Computed values

1. Ru4IrNiAl6 in P4mm, #99, neutral missing Ru atom (site 3 of 4), cell size N_atoms = 48: r²SCAN average nearest-neighbor outward relaxation at the defect site -0.016 Å, maximum atomic displacement in the host lattice 0.030 Å
2. SrCaNiZn in R3m, #160, neutral Ca antisite on the Zn site, cell size N_atoms = 28: r²SCAN average nearest-neighbor outward relaxation at the defect site 0.185 Å, maximum atomic displacement in the host lattice 0.557 Å
3. KNaZn3O4 in Cm, #8, neutral missing O atom (next to 3 Zn), cell size N_atoms = 27: r²SCAN average nearest-neighbor outward relaxation at the defect site -0.218 Å, maximum atomic displacement in the host lattice 0.649 Å
4. In5Sn2Bi4 in P2/m, #10, neutral Bi antisite on the Sn site, cell size N_atoms = 33: GGA-PBEsol average nearest-neighbor outward relaxation at the defect site 0.079 Å, maximum atomic displacement in the host lattice 0.273 Å
5. ordered LaZn2In0.5Ga1.5 in P-4m2, #115, neutral missing Zn atom (site 1 of 3), cell size N_atoms = 30: r²SCAN average nearest-neighbor outward relaxation at the defect site -0.089 Å, maximum atomic displacement in the host lattice 0.107 Å
6. Hf5IrGa2 in Fmmm, neutral Hf vacancy (4-fold site), 32-atom cell: r²SCAN average nearest-neighbor outward relaxation at the defect site -0.106 Å, maximum atomic displacement in the host lattice 0.129 Å
7. Rb2TaSCl5 in I4mm, neutral Ta vacancy, 36-atom cell: r²SCAN average nearest-neighbor outward relaxation at the defect site -0.420 Å, maximum atomic displacement in the host lattice 2.223 Å
8. TaWSe3Te in Imm2, #44, neutral missing W atom, cell size N_atoms = 24: r2SCAN+rVV10 average nearest-neighbor outward relaxation at the defect site 0.040 Å, maximum atomic displacement in the host lattice 0.470 Å
9. InGa3N4 in P3m1, neutral Ga vacancy (site 1 of 6), 48-atom cell: r²SCAN average nearest-neighbor outward relaxation at the defect site 0.297 Å, maximum atomic displacement in the host lattice 0.325 Å
10. Sr2LaTaO6 in P2_1/c, #14, neutral missing O atom (site 1 of 3), cell size N_atoms = 40: r²SCAN average nearest-neighbor outward relaxation at the defect site 0.025 Å, maximum atomic displacement in the host lattice 0.098 Å
11. SrBeAsH in P4/nmm, neutral Sr vacancy, 32-atom cell: r²SCAN average nearest-neighbor outward relaxation at the defect site 0.251 Å, maximum atomic displacement in the host lattice 0.251 Å
12. VCo6Ge in P4/mmm, neutral Co-on-V antisite, 32-atom cell: r²SCAN (remark: doubtful) average nearest-neighbor outward relaxation at the defect site -0.019 Å, maximum atomic displacement in the host lattice 0.023 Å
13. Nb4Sn3 in I4/mmm, #139, neutral Sn antisite on the Nb site (14-fold site), cell size N_atoms = 35: r²SCAN average nearest-neighbor outward relaxation at the defect site 0.054 Å, maximum atomic displacement in the host lattice 0.170 Å
14. YTa2Ni9 in R-3m, #166, neutral missing Ni atom (10-fold site), cell size N_atoms = 36: r²SCAN average nearest-neighbor outward relaxation at the defect site -0.053 Å, maximum atomic displacement in the host lattice 0.366 Å
15. Au3AgZn4 in R-3m, #166, neutral missing Zn atom (14-fold site), cell size N_atoms = 32: r²SCAN average nearest-neighbor outward relaxation at the defect site -0.036 Å, maximum atomic displacement in the host lattice 0.095 Å
16. SnGe6STe6 in Cm, #8, neutral missing Te atom (site 5 of 6), cell size N_atoms = 42: r²SCAN average nearest-neighbor outward relaxation at the defect site -0.643 Å, maximum atomic displacement in the host lattice 3.557 Å
17. TaW6Mo in Cmmm, neutral W vacancy (site 2 of 3), 32-atom cell: r²SCAN average nearest-neighbor outward relaxation at the defect site -0.036 Å, maximum atomic displacement in the host lattice 0.085 Å
18. Y3Sc2AlN6 in C2/m, #12, neutral Sc antisite on the Y site (site 2 of 2), cell size N_atoms = 36: r²SCAN average nearest-neighbor outward relaxation at the defect site -0.084 Å, maximum atomic displacement in the host lattice 0.171 Å
19. CdZn2Te3 in P3m1, #156, neutral missing Te atom (site 2 of 6), cell size N_atoms = 36: r²SCAN average nearest-neighbor outward relaxation at the defect site -0.026 Å, maximum atomic displacement in the host lattice 1.031 Å
20. Ti5Ta5W2 in C2/m, #12, neutral Ti antisite on the Ta site (site 1 of 3), cell size N_atoms = 36: r²SCAN (remark: doubtful: the result may have an error that comes from the set-up or the analysis) average nearest-neighbor outward relaxation at the defect site 0.009 Å
21. B2 TiZn in Pm-3m, #221, neutral Ti antisite on the Zn site, cell size N_atoms = 32: r²SCAN average nearest-neighbor outward relaxation at the defect site 0.037 Å, maximum atomic displacement in the host lattice 0.064 Å
22. Fe4Ir2GaGe in P-4m2, #115, neutral missing Ga atom, cell size N_atoms = 32: GGA-PBEsol average nearest-neighbor outward relaxation at the defect site -0.092 Å, maximum atomic displacement in the host lattice 0.133 Å
23. orthorhombic perovskite ScCrO3, neutral missing O atom (site 2 of 2), cell size N_atoms = 40: r²SCAN (remark: not the ground state) average nearest-neighbor outward relaxation at the defect site -0.016 Å, maximum atomic displacement in the host lattice 0.115 Å
24. SnGeSi4 in P-3m1, #164, neutral Si antisite on the Sn site, cell size N_atoms = 36: r²SCAN average nearest-neighbor outward relaxation at the defect site -0.176 Å, maximum atomic displacement in the host lattice 0.195 Å
25. Mg4IrCu3 in P4/mmm, neutral Mg vacancy, 32-atom cell: r²SCAN average nearest-neighbor outward relaxation at the defect site -0.206 Å, maximum atomic displacement in the host lattice 1.433 Å
26. ordered In0.5Sc0.5N in Pmc2_1, #26, neutral In antisite on the Sc site, cell size N_atoms = 32: r²SCAN average nearest-neighbor outward relaxation at the defect site 0.055 Å, maximum atomic displacement in the host lattice 0.091 Å